First-principles data

compound; space group; system; method; remark; result
Cd1 F6 Pb1; R-3; -; r2SCAN meta-GGA; -; B0 19 GPa
Ni₄₈Co₂₉B₁₂Fe₁₁ metallic glass; -; -; r2SCAN meta-GGA; a learned potential made the glass; "harmonic vibrational heat capacity per unit mass at 500 K 0.453 J/(g K); harmonic vibrational heat capacity per unit mass at 600 K 0.459 J/(g K)"
Na2 O2 Pt1; Immm; holes; r²SCAN+SOC; -; "peak thermoelectric power factor per relaxation time at 300 K 36 ×10¹⁰ W/(m K² s); peak thermoelectric power factor per relaxation time at 600 K 57 ×10¹⁰ W/(m K² s); peak thermoelectric power factor per relaxation time at 900 K 63 ×10¹⁰ W/(m K² s)"
VWAs4; Cm; -; r2SCAN meta-GGA; -; "4p-projected electron count per As site in the occupied bands 3.4; band center ε_4p − EF of occupied As states -4.22 eV"
C21H15BrN2S; P-1; -; r²SCAN+rVV10; -; "hole effective mass at 10° from the c* axis 2.6 m_0; mh* (4° from b*) 6.4 m_0; hole effective mass at 2 degrees from the crystallographic a direction 17 m_0"
ordered Sn₀.₂₅Ge₀.₇₅Se₀.₂₅Te₀.₇₅; Pm; -0.5% isotropic strain within the (001) plane; r²SCAN+rVV10; -; "largest Ge–ligand distance in the first coordination shell 2.795 Å; relative change in the (001) interplanar spacing 0.203 %"
S2 Si1; Pna2₁; -; HSE06 hybrid DFT; -; theoretical Eg^dir 4.309 eV
Mg2ZrS4; C2/m; -; r²SCAN+D3(BJ)-ATM; -; directional harmonic mean hole mass ⟨1/mh*⟩⁻¹ 0.483 m_0